DFT results

4H-SiC, substitutional boron impurity at the carbon site by HSE06 (remark: shallow levels aren't counted) -> highest stable charge 1 e, lowest stable charge -1 e
alpha-SnO, substitutional gallium impurity at the tin site paired with a substitutional gallium impurity at the tin site by HSE06 (remark: shallow levels aren't counted) -> highest stable charge 2 e, lowest stable charge -2 e
wurtzite GaN [P63mc], Ca on Ga's site next to Fe on Ga's site by HSE06 (remark: shallow levels aren't counted) -> highest stable charge 1 e, lowest stable charge -1 e
rutile SnO2 [P4_2/mnm], substitutional nitrogen impurity at the oxygen site paired with a substitutional tantalum impurity at the tin site by HSE06 (remark: N_O–Ta_Sn(+6) may not be converged; the host may rearrange around N_O–Ta_Sn(+6); shallow levels aren't counted) -> highest stable charge 6 e
alpha-Al2O3 [R-3c], Zn on Al's site next to interstitial H by HSE06 (remark: shallow levels aren't counted) -> highest stable charge 2 e, lowest stable charge -2 e
alpha-quartz SiO2 [P3221], interstitial F by HSE06 (remark: F_i(+1) can rearrange into a lower defect; F_i can rearrange into a lower defect; shallow levels aren't counted) -> highest stable charge 1 e
Cu2O [Pn-3m], substitutional chlorine impurity at the oxygen site paired with a substitutional zinc impurity at the copper site by HSE06 (remark: Cl_O–Zn_Cu(+2) is lower with its parts further apart; shallow levels aren't counted) -> highest stable charge 2 e
diamond cubic Si [Fd-3m], Se on Si's site next to interstitial F by HSE06 (remark: shallow levels aren't counted) -> highest stable charge 1 e, lowest stable charge 0 e
cubic Sc2O3, oxygen divacancy by HSE06 (remark: shallow levels aren't counted) -> highest stable charge 4 e, lowest stable charge -1 e